{"formula": "CoBe5", "sg": "F-43m", "xc": "DFT-r2SCAN", "unscreened Drude plasma frequency ħω_p [eV]": 4.96, "lowest plasmon energy ħω_pl [eV]": 21.07, "solar-weighted absorptance of an optically thick sample [%]": 48, "daylight transmittance of a 10 nm film [%]": 25, "mean imaginary part of the interband dielectric function from 800 to 2500 nm": 16}
{"formula": "Ca₂NiPdZn", "sg": "Imm2, No. 44", "xc": "DFT-r2SCAN", "unscreened Drude plasma frequency ħω_p [eV]": 4.89, "smallest principal Drude plasma energy ħω_p [eV]": 4.21, "lowest plasmon energy ħω_pl [eV]": 7.55, "localised surface plasmon Q factor (−ε1/ε2) for 633 nm light": 0.46, "solar-weighted absorptance of an optically thick sample [%]": 39, "daylight transmittance of a 10 nm film [%]": 36}
{"formula": "Y₂ZnGa₅", "sg": "I4mm, No. 107", "xc": "DFT-r2SCAN", "unscreened Drude plasma frequency ħω_p [eV]": 5.03, "lowest plasmon energy ħω_pl [eV]": 14.15, "localised surface plasmon Q factor (−ε1/ε2) for 633 nm light": 0.44, "solar-weighted absorptance of an optically thick sample [%]": 30, "daylight transmittance of a 10 nm film [%]": 12, "bandwidth of hyperbolic dispersion [eV]": 0.00}
{"formula": "Nb4In2CN", "sg": "P-3m1", "xc": "DFT-r2SCAN", "unscreened Drude plasma frequency ħω_p [eV]": 4.35, "smallest principal Drude plasma energy ħω_p [eV]": 2.59, "lowest plasmon energy ħω_pl [eV]": 16.93, "solar-weighted absorptance of an optically thick sample [%]": 44, "daylight transmittance of a 10 nm film [%]": 25, "bandwidth of hyperbolic dispersion [eV]": 0.00}